- rhombohedral LaMnCo2 in No. 166: optB86b-vdW (remark: other calculations of this phase find no net moment) magnetic moment 3.78 μB/formula unit
- Zr2FeAl3 in R-3m: PBEsol total magnetic moment 1.53 μB per formula unit
- monoclinic Na2LiCoF6 in No. 14: r2SCAN magnetic moment 0.00 μB per formula unit
- monoclinic BaCaGdSbO6 in No. 15: r2SCAN magnetic moment 0.00 μB per formula unit
- LaYGe3 in Pmma: r2SCAN total spin moment per formula unit 0.00 μB
- cubic MgTiFe4 in No. 216: r²SCAN+rVV10 (remark: doubtful) total magnetic moment 7.44 μB per formula unit
- monoclinic Mg2NiCuZn2 in No. 12: HSE06 total spin moment 0.00 μB per formula unit
- orthorhombic KCuS in No. 62: r²SCAN+rVV10 magnetic moment 0.00 μB/formula unit
- orthorhombic Ca2NiSn2 in No. 59: r2SCAN magnetic moment per formula unit 0.00 μB
- Nd3S4 in I-43d: r²SCAN+rVV10 (remark: 4f moments left out) net moment 0.00 μB/formula unit
- rhombohedral Li16Mn7TiTe8O48 in No. 146: r²SCAN+U net moment m per formula unit 21.00 μB
- trigonal BaCa2Br6 in No. 162: PBE total spin moment 0.00 μB per formula unit